Simulation summary

r2SCAN+U gives Ca2CoRhO6 [P-1, #2] (remark: has imaginary modes; may be too low, without LO-TO splitting) an upper limit of the phonon spectrum of 704 cm⁻¹. r2SCAN+SOC predicts that Ti5Ta [P-62m] (-1.2% uniaxial strain along [0001]) has a computed bandgap of 0.00 eV. r2SCAN+U gives Li5FeO4 [Pbca, #61] an electron DOS effective mass of 40 m_e, an effective density of states in the conduction band at room temperature of 6.3e+21 cm⁻³, a splitting between the lowest CB and the next like-spin CB of 0.00 eV, a hole effective mass of 6.8 m_e, a DOS effective mass m*_DOS (holes) of 6.2 m_e and an effective density of states in the valence band at room temperature of 3.8e+20 cm⁻³. r²SCAN predicts that BaSr2In6O12 [P-6] has an electron DOS effective mass of 0.27 m_e, an effective density of states in the conduction band at room temperature of 3.5e+18 cm⁻³, an energy separation to the next conduction band of 1.11 eV, a hole effective mass of 5.0 m_e, a DOS effective mass m*_DOS (holes) of 16 m_e and an effective density of states in the valence band at room temperature of 1.6e+21 cm⁻³.